r2SCAN predicts that CaZnO2 in Pnma (at 300 K) has a lattice thermal conductivity of 3.6 W/(m K), an isotopically pure lattice thermal conductivity of 3.6 W/(m K), a lattice thermal conductivity in 100 nm grains of 3.1 W/(m K), a lattice thermal diffusivity of 1.2 mm²/s, an isochoric heat capacity of 2.90 MJ/(m³ K) and a heat capacity weighted anharmonic linewidth percent of frequency of 3.9.
r2SCAN+rVV10 predicts that a sheet of Co₂AsTe₂ in P6₃/mmc (3 layers) has a cleavage energy of 0.42 J/m2.
HSE06 gives H on O's site in amorphous Nb2O5 (remark: this method missed its lab check; a learned potential made the glass) a standard deviation over sites of the vertical level above valence band (charge 0 to +1) of 0.26 eV.
r2SCAN gives a neutral Fe-on-Rh antisite in RhFeNi2O6 in R3 (40-atom cell, from the pure elements) a formation energy of -1.25 eV.
r2SCAN+rVV10 predicts that tetragonal ZnSnP₂(100) with a cubic KMgF₃(100) overlayer has a work of separation of 0.256 J/m², a shortest distance across of 2.80 Å and an interface dipole of 0.641 eV.
r2SCAN shifted to the HSE06 gap gives Rb₂Ga₂O₇B₂ in P2₁/c a refractive index at long wavelengths of 1.58, an electronic permittivity of 2.51, a refractive index at 589 nm of 1.60, a birefringence at long wavelengths of 0.016, a birefringence at 589 nm of 0.016 and a Abbe number of 62.
MACE-MPA-0 (machine-learned potential) predicts that RhIrSrO₆ in P312 (remark: without LO-TO splitting) has a highest zone-center phonon frequency of 598 cm-1.
r2SCAN gives BiInTa2O8 in P-1 an energy above hull of 29 meV/atom, a cohesive energy of 6.11 eV/atom, a density of 8.83 g/cm³ and a formation energy with spin-orbit coupling of -2.453 eV/atom.
G0W0+BSE predicts that AlScN₂ in P3m1 (-2.25% uniaxial strain along [11-20]) has a binding energy of the lowest direct exciton of 0.308 eV, an energy of the lowest bright exciton of 4.152 eV and a refractive index at 589 nm with excitons of 2.502.
r2SCAN gives IrMgB in P6̄m2 an interband ε2 (3 eV) of 15 and an interband ε2 (5 eV) of 7.3.
r2SCAN predicts that Al₇InN₈ in Cm (remark: signs depend on the cell's orientation) has an electrons' part of the Pockels coefficient (r11) of 0.45 pm/V, an electrons' part of the Pockels coefficient (r21) of -0.01 pm/V, an electrons' part of the Pockels coefficient (r31) of 0.01 pm/V, an electrons' part of the Pockels coefficient (r62) of -0.01 pm/V, an electrons' part of the Pockels coefficient (r53) of 0.01 pm/V and an electrons' part of the Pockels coefficient (r23) of 0.01 pm/V.
HSE06 gives Al₂InSb₃ in Cmc2₁ a calculated least direct gap of 1.36 eV and a calculated band gap with spin-orbit coupling of 1.11 eV.
r2SCAN predicts that Ti₃Hf₂ScN₆ in C2/m has a mean Bader basin volume (Sc) of 8.4 Å³, a mean Bader basin volume (Hf) of 10.5 Å³, a mean Bader basin volume (Ti) of 8.2 Å³ and a mean Bader basin volume (N) of 12.0 Å³.
r2SCAN+rVV10 predicts that a-Si₀.₇₆La₀.₂₄Ox (remark: a learned potential made the glass) has an electronic dielectric constant of 2.65 and a static dielectric constant of 7.62.
r2SCAN predicts that Zr₃Tm₄O₁₂ in P1̄ (remark: 4f levels left out) has an energy above hull of 0.0 meV/atom and a density of 7.82 g/cm³.
r2SCAN predicts that La3Au2Ge4 in C2/m has an interband ε2 (3 eV) of 13 and an interband ε2 (5 eV) of 9.4.